DFT results

r2SCAN meta-GGA predicts that zinc-blende lithium iodide has a unit-cell volume of 261.5 Å³, a number of atoms in the cell of 8 and a volume per atom of 32.69 Å³.